Crystal, Space group, Case, Theory, Result
NiPd4, "I4/mmm, tetragonal", -, r²SCAN, bulk modulus 187 GPa
cubic O3Sc2, "Ia-3, cubic", point defect Al_i, r2SCAN with HSE06 band edges, transition level above valence band (0/-1) 5.07 eV; transition level below conduction band (0/-1) 0.63 eV
stibnite (S3Sb2), -, "point defect Co_Sb (5-fold site), 1/16 substitution", r2SCAN+rVV10, lattice constant a 11.46 Å; lattice constant b 3.801 Å; lattice constant c 11.20 Å; mean distance from the doped site to its 5 nearest neighbours 2.266 Å; change in volume per atom -1.127 %
andalusite (Al2O5Si), -, -, r²SCAN, hole mass (along b) 2.4 m_e; hole mass (along a) 4.1 m_e; hole mass (along c) 12 m_e
AgBr6Fr2Lu, "Fm-3m, cubic", -, r2SCAN+rVV10, "band centre from the valence band top (filled shells, Br 4p) -1.75 eV"
AcCrO6Te, "P312, trigonal", -, r2SCAN+U, mean Bader charge (Cr) 1.89 e; mean Bader charge (Ac) 2.44 e; mean Bader charge (Te) 3.41 e; mean Bader charge (O) -1.29 e
In2Ni3Te2, "R-3m, rhombohedral", -, r²SCAN, bulk modulus 68 GPa
CoFeSc4, "P4/mmm, tetragonal", -, PBEsol+SOC, net moment 0.1 μB/atom
C4Nb3Sc, "Cmmm, orthorhombic", -, r²SCAN, colour CIELAB (L*) 68; colour CIELAB (a*) -3; colour CIELAB (b*) -6; colour CIELAB (C*) 7
S2Sc2Te, "Immm, orthorhombic", "point defect N_Te, growth conditions most conducive to defect formation", r2SCAN+rVV10 with HSE06 band edges, formation energy with Fermi level in mid gap 2.48 eV
NSc2, "R-3m, rhombohedral", -, SevenNet-0 (machine-learned potential), lowest optical phonon at the zone centre (negative if imaginary) 59.01 cm⁻¹
platinum(111)/YCuS2(100) interface, -, -, r2SCAN+rVV10, shortest distance across 2.26 Å; interface dipole 1.22 eV